Simulation summary

trigonal Ag7Au3Sb (P3m1, #156)
functional: DFT-r2SCAN
C_abs/V of a small sphere in water (400–700 nm): 25 μm²/μm³
C_abs/V of a small sphere in water (700–1350 nm): 3.3 μm²/μm³

tetragonal La2Rh4PtGe3 (P-4m2, #115)
functional: DFT-r2SCAN
C_abs/V of a small sphere in water (400–700 nm): 18 μm²/μm³
C_abs/V of a small sphere in water (700–1350 nm): 4.9 μm²/μm³

orthorhombic Sr3YSe4 (Cmmm, #65)
functional: r2SCAN+rVV10
C_abs/V of a small sphere in water (400–700 nm): 2.1 μm²/μm³
C_abs/V of a small sphere in water (700–1350 nm): 23 μm²/μm³

tetragonal Ta5Mo4Pt (P4/mmm, #123)
functional: DFT-r2SCAN
C_abs/V of a small sphere in water (400–700 nm): 12 μm²/μm³
C_abs/V of a small sphere in water (700–1350 nm): 3.8 μm²/μm³

monoclinic Ca2PaIr2 (C2/c, #15)
functional: DFT-r2SCAN
C_abs/V of a small sphere in water (400–700 nm): 13 μm²/μm³
C_abs/V of a small sphere in water (700–1350 nm): 5.1 μm²/μm³

hexagonal Mg4Ag5 (P6_3/mcm, #193)
functional: DFT-r2SCAN
C_abs/V of a small sphere in water (400–700 nm): 15 μm²/μm³
C_abs/V of a small sphere in water (700–1350 nm): 2.4 μm²/μm³

PtCu6Ag (P4/mmm)
functional: DFT-r2SCAN
C_abs/V of a small sphere in water (400–700 nm): 22 μm²/μm³
C_abs/V of a small sphere in water (700–1350 nm): 3.3 μm²/μm³

tetragonal ScZn2In (P4/mmm, #123)
functional: DFT-r2SCAN
C_abs/V of a small sphere in water (400–700 nm): 16 μm²/μm³
C_abs/V of a small sphere in water (700–1350 nm): 6.2 μm²/μm³

Sc6PtSb2 (P-62m)
functional: DFT-r2SCAN
C_abs/V of a small sphere in water (400–700 nm): 17 μm²/μm³
C_abs/V of a small sphere in water (700–1350 nm): 6.1 μm²/μm³

monoclinic Ti8MoSi2 (C2/m, #12)
functional: DFT-r2SCAN
C_abs/V of a small sphere in water (400–700 nm): 13 μm²/μm³
C_abs/V of a small sphere in water (700–1350 nm): 4.5 μm²/μm³

hexagonal Ti2PdAl3 (P6_3/mmc, #194)
functional: DFT-r2SCAN
C_abs/V of a small sphere in water (400–700 nm): 17 μm²/μm³
C_abs/V of a small sphere in water (700–1350 nm): 5.1 μm²/μm³

tetragonal PtCu15Au4 (P4/mmm, #123)
functional: DFT-r2SCAN
C_abs/V of a small sphere in water (400–700 nm): 25 μm²/μm³
C_abs/V of a small sphere in water (700–1350 nm): 2.5 μm²/μm³